First-principles data

With r²SCAN, we obtain for Li4BiGaO6 in C2 a conduction-band density-of-states effective mass of 0.62 mₑ, an effective DOS Nc (T = 300 K) of 1.2e+19 per cm³, a CB1–CB2 separation of 4.12 eV, an effective mass of holes of 2.7 mₑ, a hole DOS effective mass of 12 mₑ and an effective density of states at the valence band edge at 300 K of 1e+21 per cm³.
Calculations on (NH₄)₂Mn(H₂P₂O₇)₂·2H₂O in P1̄ with r²SCAN+U+rVV10 yield a conduction-band density-of-states effective mass of 0.32 mₑ, an effective DOS Nc (T = 300 K) of 4.6e+18 per cm³, a spacing of the two lowest conduction bands in the spin channel of the CBM of 2.25 eV, a separation between Ec↑ and Ec↓ of 0.11 eV, an effective mass of holes of 39 mₑ and a hole DOS effective mass of 12 mₑ.
Calculations on rhombohedral CsGeCl₃ in R3m with r²SCAN+rVV10 yield a conduction-band density-of-states effective mass of 1.1 mₑ, an effective DOS Nc (T = 300 K) of 2.8e+19 per cm³, a CB1–CB2 separation of 0.00 eV, an effective mass of holes of 0.25 mₑ, a hole DOS effective mass of 0.24 mₑ and an effective density of states at the valence band edge at 300 K of 3e+18 per cm³.
Calculations on YMnF5 in C2/c with r²SCAN+U yield a conduction-band density-of-states effective mass of 0.64 mₑ, an effective DOS Nc (T = 300 K) of 1.3e+19 per cm³, a spacing of the two lowest conduction bands in the spin channel of the CBM of 1.11 eV, a hole DOS effective mass of 27 mₑ, an effective density of states at the valence band edge at 300 K of 3.5e+21 per cm³ and a splitting between the top valence band and the next same-spin band of 0.54 eV.
With r²SCAN+rVV10, we obtain for CsAgBaCl₄ in P2₁/m a conduction-band density-of-states effective mass of 0.48 mₑ, an effective DOS Nc (T = 300 K) of 8.4e+18 per cm³, a CB1–CB2 separation of 1.15 eV, an effective mass of holes of 2.2 mₑ, a hole DOS effective mass of 5.3 mₑ and an effective density of states at the valence band edge at 300 K of 3.1e+20 per cm³.
Calculations on Na2FeH2F8 in C2/m with r²SCAN+U yield a conduction-band density-of-states effective mass of 8.9 mₑ, an effective DOS Nc (T = 300 K) of 6.6e+20 per cm³, a separation between Ec↑ and Ec↓ of 1.63 eV, an effective mass of holes of 12 mₑ, a hole DOS effective mass of 5.5 mₑ and an effective density of states at the valence band edge at 300 K of 3.2e+20 per cm³.
With r²SCAN, we obtain for SmEr₃S₆ in P2₁/m a conduction-band density-of-states effective mass of 0.83 mₑ, an effective DOS Nc (T = 300 K) of 1.9e+19 per cm³, a CB1–CB2 separation of 0.62 eV, an effective mass of holes of 0.74 mₑ, a hole DOS effective mass of 1.0 mₑ and an effective density of states at the valence band edge at 300 K of 2.6e+19 per cm³.
With r²SCAN, we obtain for RbF₄ in P1 a conduction-band density-of-states effective mass of 14 mₑ, an effective DOS Nc (T = 300 K) of 1.4e+21 per cm³, a CB1–CB2 separation of 0.07 eV, an effective mass of holes of 21 mₑ, a hole DOS effective mass of 29 mₑ and an effective density of states at the valence band edge at 300 K of 3.8e+21 per cm³.